TaLiSeS [#186]
functional: r2SCAN
unsigned quadrupole coupling constant (QCC) of Ta: 533 MHz
max. NQR freq. (Ta): 114 MHz
Se-site Vzz: -1.68 ×10²¹ V/m²
selenium electric field gradient (EFG) asymmetry parameter: 0.00
S-site Vzz: -1.88 ×10²¹ V/m²
sulfur electric field gradient (EFG) asymmetry parameter: 0.00

BeYbF4 [#14]
functional: r2SCAN
mean Bader charge on ytterbium atoms: 1.73 e
mean Bader charge on beryllium atoms: 1.78 e
mean Bader charge on fluorine atoms: -0.88 e

Co6Ge2C [#123]
functional: r2SCAN
reflectance at 450 nm: 50 %
reflectance at 550 nm: 53 %
reflectance at 633 nm: 54 %
reflectance at 650 nm: 54 %

TiHfMg [#63]
functional: r2SCAN
unsigned quadrupole coupling constant (QCC) of Hf: 779 MHz
max. NQR freq. (Hf): 162 MHz
Ti-site Vzz: -1.02 ×10²¹ V/m²
titanium electric field gradient (EFG) asymmetry parameter: 0.92
unsigned quadrupole coupling constant (QCC) of Ti: 6.06 MHz
max. NQR freq. (Ti): 1.18 MHz

Pd3Ca2Ge2 [#51]
functional: r2SCAN
ratio of absorption cross-section to particle volume for a small sphere suspended in water at wavelengths of 400 to 700 nm: 28 μm²/μm³
ratio of absorption cross-section to particle volume for a small sphere suspended in water at wavelengths of 700 to 1350 nm: 4.4 μm²/μm³

zinc tungsten oxide [#13], Sm dopant on a Zn site (SmZn)
functional: r²SCAN with HSE06 band edges
remark: further charges may be stable
N_unpaired (excluding 4f, q = +1): 0.00
N_unpaired (excluding 4f, q = 0): 1

TiAg2MgS4 [#82], Br dopant on a S site (BrS), 1/16 substitution
functional: HSE06
ΔE_sub: 0.2 eV

Al3Cu2 [#164], (01-12) surface
functional: r2SCAN
γ_surf: 1.1 J/m^2

InSb2Se4Br [C2/m]
functional: r²SCAN+rVV10
energy above the ground-state hull: 0.0 meV per atom
atomization energy per atom: 3.07 eV atom⁻¹
ρ: 5.65 g/cm³
E_form (SOC): -0.500 eV atom⁻¹

InAsSe [#62]
functional: r²SCAN+rVV10
mh* (∥ c): 0.35 m_0
hole mass along the b-axis: 0.69 m_0
mh* along a: 1.5 m_0

TiFeSbO6 [#102]
functional: r²SCAN+U and HSE06
ωLO,max: 795 1/cm

CuAuF6 [R-3]
functional: HSE06
calculated electronic band gap: 1.3 eV